r²SCAN+rVV10 gives Ge2Se3 in R-3m (remark: without scattering by electrons; metallic, and in good metals electrons carry most of the heat; the lattice part leaves out scattering by electrons, so may be too high) a κph,a (300 K, r2SCAN BTE) of 3.96 W m-1 K-1, a r2SCAN lattice thermal conductivity κL in the b direction at 300 K from the phonon Boltzmann equation of 3.96 W m-1 K-1, a c-axis phonon thermal conductivity κph at T = 300 K (Boltzmann transport equation, r²SCAN meta-GGA) of 0.81 W m-1 K-1, an isotropic average of the lattice thermal conductivity tensor at 300 K without isotopic disorder (phonon Boltzmann equation, r2SCAN meta-GGA) of 2.96 W m-1 K-1 and a largest principal value of the lattice thermal conductivity tensor at 300 K from r²SCAN with van der Waals interactions of 4.0 W m-1 K-1.

r²SCAN predicts that AgIn3As2Te2 in P-4m2 (remark: without scattering by electrons) has a κph,a (300 K, r2SCAN BTE) of 3.13 W m-1 K-1, a r2SCAN lattice thermal conductivity κL in the b direction at 300 K from the phonon Boltzmann equation of 3.13 W m-1 K-1, a c-axis phonon thermal conductivity κph at T = 300 K (Boltzmann transport equation, r²SCAN meta-GGA) of 1.69 W m-1 K-1, an isotropic average of the lattice thermal conductivity tensor at 300 K without isotopic disorder (phonon Boltzmann equation, r2SCAN meta-GGA) of 2.66 W m-1 K-1 and a r2SCAN Boltzmann-transport lattice thermal conductivity κl along the best-conducting direction at 300 K of 3.13 W m-1 K-1.